MnNiF8 (P-421m) by r2SCAN+rVV10 → highest magnetic moment on any atom 2.27 μB, saturation magnetisation μ_0M_s 0.00 T, energy of the lowest non-ferromagnetic order relative to the ferromagnetic state -3 meV per magnetic atom
Ni4ZnO5 (R-3m) by r2SCAN+U → highest magnetic moment on any atom 1.67 μB, saturation magnetisation μ_0M_s 0.00 T, energy of the lowest non-ferromagnetic order relative to the ferromagnetic state -83.6 meV per magnetic atom
Ti3LiO6 (C2/m) by r2SCAN (remark: the magnetic order is undecided) → highest magnetic moment on any atom 0.29 μB, saturation magnetisation μ_0M_s 0.05 T, spin polarization ratio at the Fermi energy (absolute value) 27 %, energy of the lowest non-ferromagnetic order relative to the ferromagnetic state 1 meV per magnetic atom
Ir8Hg8O27 (P-4m2) by r2SCAN → highest magnetic moment on any atom 0.44 μB, saturation magnetisation μ_0M_s 0.00 T, spin polarization ratio at the Fermi energy (absolute value) 0.00 %, energy of the lowest non-ferromagnetic order relative to the ferromagnetic state -10 meV per magnetic atom
Mo6O3Br8 (Pm-3m) by r2SCAN → highest magnetic moment on any atom 0.22 μB, saturation magnetisation μ_0M_s 0.05 T, spin polarization ratio at the Fermi energy (absolute value) 100 %, energy of the lowest non-ferromagnetic order relative to the ferromagnetic state 39 meV per magnetic atom
FeCsPO5 (P-1) by r2SCAN+U → highest magnetic moment on any atom 3.81 μB, saturation magnetisation μ_0M_s 0.00 T, energy of the lowest non-ferromagnetic order relative to the ferromagnetic state -135 meV per magnetic atom
VAl2O4 (C2/m) by r2SCAN+U → highest magnetic moment on any atom 2.17 μB, saturation magnetisation μ_0M_s 0.00 T, energy of the lowest non-ferromagnetic order relative to the ferromagnetic state -237 meV per magnetic atom
VN (vanadium(III) nitride) (P63/mmc) by r2SCAN → highest magnetic moment on any atom 0.78 μB, saturation magnetisation μ_0M_s 0.00 T, spin polarization ratio at the Fermi energy (absolute value) 0.00 %, energy of the lowest non-ferromagnetic order relative to the ferromagnetic state -28 meV per magnetic atom
InNi6Te2 (I4mm) by r2SCAN (remark: the magnetic order is undecided) → highest magnetic moment on any atom 0.26 μB, saturation magnetisation μ_0M_s 0.00 T, spin polarization ratio at the Fermi energy (absolute value) 0.00 %, energy of the lowest non-ferromagnetic order relative to the ferromagnetic state 0.0 meV per magnetic atom
Mn4BaLi2N4 (I4/mmm) by r2SCAN → highest magnetic moment on any atom 3.31 μB, saturation magnetisation μ_0M_s 0.00 T
Mn4Si7 (P-4c2) by r2SCAN+rVV10 → highest magnetic moment on any atom 0.54 μB, saturation magnetisation μ_0M_s 0.00 T
Al3Mn2Ge (C2) by r2SCAN → highest magnetic moment on any atom 2.95 μB, saturation magnetisation μ_0M_s 0.00 T, spin polarization ratio at the Fermi energy (absolute value) 0.00 %, energy of the lowest non-ferromagnetic order relative to the ferromagnetic state -115 meV per magnetic atom
Sn2FeSbO8 (Cmmm) by r2SCAN+U → highest magnetic moment on any atom 4.03 μB, saturation magnetisation μ_0M_s 0.00 T, energy of the lowest non-ferromagnetic order relative to the ferromagnetic state -15 meV per magnetic atom
Y3VO6 (R-3) by r2SCAN (remark: the magnetic order is undecided) → highest magnetic moment on any atom 1.58 μB, saturation magnetisation μ_0M_s 0.17 T, energy of the lowest non-ferromagnetic order relative to the ferromagnetic state 0.0 meV per magnetic atom
Ti2ZrSb (Cmcm) by r2SCAN → highest magnetic moment on any atom 0.71 μB, saturation magnetisation μ_0M_s 0.00 T, spin polarization ratio at the Fermi energy (absolute value) 0.00 %, energy of the lowest non-ferromagnetic order relative to the ferromagnetic state -28 meV per magnetic atom
Pd3Co2Fe (Cmmm) by r2SCAN → highest magnetic moment on any atom 3.37 μB, saturation magnetisation μ_0M_s 1.20 T, spin polarization ratio at the Fermi energy (absolute value) 58 %, energy of the lowest non-ferromagnetic order relative to the ferromagnetic state 74 meV per magnetic atom
millerite (nickel sulphide) (R3m) by r2SCAN → highest magnetic moment on any atom 0.57 μB, saturation magnetisation μ_0M_s 0.00 T, spin polarization ratio at the Fermi energy (absolute value) 0.00 %, energy of the lowest non-ferromagnetic order relative to the ferromagnetic state -5 meV per magnetic atom; vs lab value: NiS (hexagonal, P63/mmc): ordered moment = 1.7 μB (for Ni, neutron diffraction)
Al3CoCr4 (P4/mmm) by r2SCAN → highest magnetic moment on any atom 2.42 μB, saturation magnetisation μ_0M_s 0.00 T, spin polarization ratio at the Fermi energy (absolute value) 83 %
Tl2MnTh6 (P-62m) by r2SCAN → highest magnetic moment on any atom 2.91 μB, saturation magnetisation μ_0M_s 0.00 T, spin polarization ratio at the Fermi energy (absolute value) 0.00 %, energy of the lowest non-ferromagnetic order relative to the ferromagnetic state -11 meV per magnetic atom
Al5Ni4Mn7 (P4mm) by r2SCAN → highest magnetic moment on any atom 3.60 μB, saturation magnetisation μ_0M_s 0.06 T, spin polarization ratio at the Fermi energy (absolute value) 25 %
Ir3Th3O11 (Pn-3) by r2SCAN → highest magnetic moment on any atom 0.17 μB, saturation magnetisation μ_0M_s 0.06 T, spin polarization ratio at the Fermi energy (absolute value) 99 %, energy of the lowest non-ferromagnetic order relative to the ferromagnetic state 4 meV per magnetic atom
WBiO4 (P2/c) by r2SCAN+U → highest magnetic moment on any atom 0.40 μB, saturation magnetisation μ_0M_s 0.00 T, energy of the lowest non-ferromagnetic order relative to the ferromagnetic state -12.5 meV per magnetic atom
MgNbO3 (R3c) by r2SCAN → highest magnetic moment on any atom 0.50 μB, saturation magnetisation μ_0M_s 0.21 T, spin polarization ratio at the Fermi energy (absolute value) 100 %, energy of the lowest non-ferromagnetic order relative to the ferromagnetic state 47 meV per magnetic atom
wolframite-type manganese(II) molybdate (P2/c) by r2SCAN+U → highest magnetic moment on any atom 4.11 μB, saturation magnetisation μ_0M_s 0.00 T, energy of the lowest non-ferromagnetic order relative to the ferromagnetic state -6 meV per magnetic atom